Computed values

compound, space group, theory, remark, result
MnAl, Pm-3m, MACE-MPA-0 (machine-learned potential), -, cell volume (Z = 1) 26.20 Å³
β-PbO2, "P42/mnm, tetragonal", DFT-r2SCAN, -, cell volume 84.60 Å³; number of atoms in the cell 6
stishovite (SiO2), -, PET-MAD-S 1.6 (machine-learned potential), -, cell volume (Z = 2) 46.75 Å³
K4Na2PAs, "P-6m2, hexagonal", r2SCAN+SOC, -, cell volume 250.2 Å³; number of atoms in the cell 8; volume per atom 31.27 Å³
GeSiO4, P63, SevenNet-0 (machine-learned potential), -, cell volume 204.5 Å³; number of formula units Z 2
EuAgTeF, "P4/nmm, tetragonal", DFT-r2SCAN, -, cell volume 178.1 Å³; number of formula units Z 2
Sr2CrNbO6, "C2/m, monoclinic", HSE12, not the ground state, cell volume 242.0 Å³; number of formula units Z 2; volume per atom 12.10 Å³
MoP, "P63/mmc, hexagonal", PET-OMat-S (machine-learned potential), -, cell volume 58.10 Å³; number of atoms in the cell 4
TlGeI3, Pm-3m, DFT (LDA), -, cell volume 184.4 Å³; number of formula units Z 1; volume per atom 36.88 Å³
C9H9NO2S, "P-1, triclinic", r2SCAN+rVV10, -, cell volume (Z = 2) 431.6 Å³
EuCO3, "P21/m, monoclinic", r2SCAN+rVV10, -, cell volume 128.1 Å³; number of formula units Z 2
Pb2SnSe3, "Imm2, orthorhombic", DFT-r2SCAN, -, cell volume (Z = 2) 348.6 Å³
KSbSe2, "P-1, triclinic", revPBE, -, cell volume (Z = 4) 601.1 Å³
Sc2GeN, "P63/mmc, hexagonal", MS-PBEl, -, cell volume 125.3 Å³; number of atoms in the cell 8
WTiC2, "R-3m, rhombohedral", PET-OMat-S (machine-learned potential), -, "cell volume (hexagonal axes, Z = 3) 123.9 Å³"
CsLaS2, "R3m, rhombohedral", r2SCAN+rVV10, -, "cell volume (hexagonal axes, Z = 6) 778.6 Å³"